Calculated properties

Crystal; Symmetry; System; Functional; Remark; Result
CsAcSeS; R3m; -; r2SCAN+rVV10; -; "Bader partial charge averaged over Cs sites 0.78 e; Bader partial charge averaged over Ac sites 2.04 e; Bader partial charge averaged over Se sites -1.39 e; Bader partial charge averaged over S sites -1.43 e"
NaTaCl6 (sodium hexachlorotantalate); #14; -; r2SCAN+rVV10; -; cohesive energy Ec including the spin-orbit interaction 3.88 eV atom⁻¹
GdBiO4; #15; -; DFT-r2SCAN; -; "vibrational Helmholtz energy A_vib at 50 K 58 meV/atom; vibrational Helmholtz energy A_vib at 100 K 56 meV/atom; vibrational Helmholtz energy A_vib at 200 K 44 meV/atom; vibrational Helmholtz energy A_vib at 298 K 25 meV/atom; vibrational Helmholtz energy A_vib at 600 K -72 meV/atom; vibrational Helmholtz energy A_vib at 1000 K -257 meV/atom"
Sc3As2; Pnma; -; DFT-r2SCAN; -; net magnetic moment μ 0.00 μB per atom
amorphous (In2O3)0.528(SnO2)0.283(ZnO)0.142(Al2O3)0.047; -; -; r2SCAN+rVV10; "a learned potential made the glass; this method failed its lab check; its conductivities tend to be low"; "kAF (T = 100 K) 0.443 W/(m K); kAF (T = 150 K) 0.588 W/(m K); kAF (T = 200 K) 0.690 W/(m K); kAF (T = 250 K) 0.760 W/(m K); kAF (T = 400 K) 0.866 W/(m K); kAF (T = 500 K) 0.897 W/(m K)"
Mg2MnNi3; #194; -; DFT-r2SCAN; -; DOS at EF 0.44 per eV per atom
AgZnPO4 (silver zinc phosphate); #14; holes; HSE06 + spin-orbit coupling; -; "maximum S²σ/τ at 300 K 13 ×10¹⁰ W/(m K² s); maximum S²σ/τ at 600 K 15 ×10¹⁰ W/(m K² s); maximum S²σ/τ at 900 K 15 ×10¹⁰ W/(m K² s)"
Ag3AsO4 (trisilver arsenate); #15; -; DFT-r2SCAN; -; mass-specific isochoric heat capacity at 298 K 0.352 kJ/(kg K)